## V2GeC [P63/mmc], (0001) surface, ending in V over C
r2SCAN results
vacuum work function: 4.65 eV

## Na2HgNiF7 [Imma]
HSE06 results
largest magnitude of the magnetisation integrated over one Ni-centred atomic sphere: 0.85 μB

## Mn3B [Cmcm]
r2SCAN results
net spin moment: 0.00 μB per atom

## ThOS(001) on top of CdCl2(0001)
r2SCAN+rVV10 with HSE06 band edges results
valence-band offset (ThOS minus CdCl2): 2.21 eV
conduction-band offset (ThOS minus CdCl2): -0.80 eV